Computed values

| Compound | Symmetry | System | experimental value | Theory | Result |
|---|---|---|---|---|---|
| Zr4Cr2IrRh | P4/mmm, no. 123 | - | - | r²SCAN | density of states within about 0.2 eV of the Fermi level 0.603 states/eV per atom; spin polarisation near the Fermi level -38.30 %; largest spin moment on one atom 2.242 μB |
| wurtzite SiC | - | +2.4% uniaxial strain along [1-100] | unstrained SiC (cubic, F-43m): smallest direct gap = 6.0 eV (300 K) | SCAN+rVV10 | calculated smallest direct gap 4.264 eV |